With r²SCAN+rVV10, we obtain for inverse spinel MgIn$_{2}$S$_{4}$ in Imma, #74 a magnetic moment of 0.00 μB per formula unit.
Calculations on FeCo$_{2}$Sn$_{3}$ in Cmmm, #65 with DFT-r2SCAN (remark: other calculations of this phase find no net moment) yield a net moment of 3.98 μB/formula unit.
Calculations on Ac$_{2}$BeO$_{4}$ in Pnma, #62 with DFT-r2SCAN yield a net magnetisation per formula unit of 0.00 μ_B.
Calculations on Ti$_{3}$Co$_{4}$Ge$_{2}$Si in P3m1, #156 with DFT-r2SCAN yield a total magnetic moment of 0.00 μB/formula unit.
Calculations on Ag2SiP2 in I-42d with DFT-r2SCAN yield a magnetic moment of 0.00 μB per formula unit.
Calculations on In$_{3}$GaN$_{4}$ in P6$_{3}$mc, #186 with r²SCAN+rVV10 yield a net magnetisation per formula unit of 0.00 μ_B.
With r²SCAN+U+rVV10, we obtain for Tl$_{2}$VI$_{2}$Br$_{4}$ in Immm, #71 a total spin moment of 0.00 μB/formula unit.
With DFT-r2SCAN, we obtain for YAgOTe in P4/nmm, #129 a net moment per formula unit of 0.00 μB.